Na5CeO5 (sodium cerium oxide) (space group C2/m)
functional: r2SCAN meta-GGA
net magnetization: 0.09 μB per atom

Fe2Rh5Pt5 (space group C2/m)
functional: r2SCAN meta-GGA
D(EF): 0.88 per eV per atom

Al2CO (space group R-3m)
functional: r2SCAN meta-GGA
Froehlich coupling parameter of the electron polaron: 0.814
polaron binding energy for electrons: 76 meV
m*_pol (electron): 0.36 m_0
mean LO phonon frequency ωLO: 93 meV

rhombohedral Ti8C5(01-12) grown on B2 ErMg(100)
functional: r²SCAN+rVV10
work of separation (WoS): 2.29 J m-2
shortest nearest-neighbour distance across the interface: 2.49 angstrom
Φ(Ti8C5) − Φ(ErMg): 0.84 eV

BrF (space group P212121)
functional: r²SCAN+rVV10
density: 3.75 g/cm3
E_hull (compound itself excluded from the hull): 36 meV/atom
cohesive energy Ec: 1.79 eV/atom

awaruite (FeNi3), (111) surface plane
functional: r2SCAN meta-GGA
ΔE_H2O* (r2SCAN): -0.52 eV
ΔE_NH3* (r2SCAN): -0.90 eV
H2O adsorption energy minus NH3 adsorption energy with the r2SCAN meta-GGA functional: 0.373 eV

KPu2S3 (potassium plutonium sulfide) (space group P63/mmc)
functional: HSE06 hybrid DFT
calculated band-gap energy: 0.00 eV

inverse spinel iron(II,III) oxide (100), outermost layer half a layer of Fe, subsurface Fe2O4
functional: r2SCAN meta-GGA
site-projected magnetic moment of the outermost Fe atoms: 2.85 μ_B

Rb3La2CeTe6 (rubidium lanthanum cerium telluride) (space group C2/m)
functional: r²SCAN+rVV10
net magnetization: 0.08 μB per atom

Ru-Rh-Al compound RuRh2Al3 (space group P4/mmm)
functional: r2SCAN meta-GGA
modulus of rigidity (G): 126 GPa
Young's modulus: 316 GPa
Poisson's ratio: 0.26
density: 8.13 g/cm3
hydrostatic bulk modulus: 217 GPa
universal anisotropy index (5G_V/GR + KV/KR − 6): 0.00

Ba2MgB2S6 (space group C2/m), electrons
functional: r²SCAN+SOC
peak thermoelectric power factor per relaxation time at 300 K: 7.7 ×10¹⁰ W/(m K² s)
peak thermoelectric power factor per relaxation time at 600 K: 17 ×10¹⁰ W/(m K² s)
peak thermoelectric power factor per relaxation time at 900 K: 26 ×10¹⁰ W/(m K² s)

Cu-Ga-Al compound CuGaAl4 (space group C2/m)
functional: r2SCAN meta-GGA
lightness (L*): 93
CIE a*: -1
yellowness (b*): 0.00
CIELAB chroma: 1

Ba2YF7 (barium yttrium fluoride) (space group P21/c)
functional: r2SCAN meta-GGA
electric field gradient (EFG) Vzz at yttrium nuclei: 5.61 ×10²¹ V/m²
EFG asymmetry (Y): 0.92

TiSnO4 (space group Cm), Fe on Sn's site, site 2a at 0.68 0 0.65, in the growth that favours it most
functional: r²SCAN with HSE06 band edges
remark: further charges may be stable
defect formation energy at the valence band maximum (q = +1): -0.05 eV
defect formation energy at the valence band maximum (q = 0): 1.15 eV
defect formation energy at the valence band maximum (q = -1): 2.47 eV
defect formation energy at the valence band maximum (q = -2): 5.48 eV

Mg-In-Sn compound Mg5InSn6 (space group Immm)
functional: r2SCAN meta-GGA
plasma frequency: 7.29 eV
root mean square (RMS) electron velocity on the Fermi surface: 11.2 ×10⁵ m/s
ρ0 × λ: 11.1 ×10⁻¹⁶ Ω m²
plasma frequency along the direction where it is lowest: 5.86 eV
largest principal value of ωp: 8.69 eV
ρλ product along the best axis: 8.39 ×10⁻¹⁶ Ω m²

InGeSe3 (space group P-31m), electrons
functional: HSE06+SOC
Seebeck coefficient S at T = 600 K and doping concentration 1e+18 cm⁻³: -336 μV K⁻¹
Seebeck coefficient S at T = 600 K and doping concentration 1e+19 cm⁻³: -156 μV K⁻¹
Seebeck coefficient S at T = 600 K and doping concentration 1e+20 cm⁻³: -49 μV K⁻¹